Computed values

Compound & Space group & Case & Functional & Remark & Result \\
\hline
zinc-blende Si$_{0.5}$Ge$_{0.5}$ & - & Sn$_\text{Ge}$-Ga$_\text{Si}$ complex, compositionally ordered alloy & HSE06 & Sn_Ge(0) can rearrange into a lower defect & E$_{b}$ (Ga$_\text{Si}$′ + Sn$_\text{Ge}^{×}$ -> (Ga$_\text{Si}$–Sn$_\text{Ge}$)′, positive if bound) -0.09 eV \\
K2Tl4O7 & P-31m & - & r²SCAN shifted to the HSE06 gap & - & RI at 589 nm (polarization ⊥ c) 2.53; refractive index at 589 nm for light polarized along c 2.29 \\
monoclinic Sc$_{4}$CoSn & C2/c & - & r²SCAN & - & Sc 3d electron count per atom (filled states) 1.8; barycentre of the filled part of the Sc 3d band referenced to the Fermi energy -1.48 eV; Co 3d electron count per atom (filled states) 7.9; barycentre of the filled part of the Co 3d band referenced to the Fermi energy -1.98 eV; Sn 5s electron count per atom (filled states) 1.5; barycentre of the filled part of the Sn 5s band referenced to the Fermi energy -7.73 eV \\
monoclinic RbPbTaS$_{4}$ & P2$_{1}$/m & - & r²SCAN+rVV10 & - & E$_{f}$ -1.1 eV/atom \\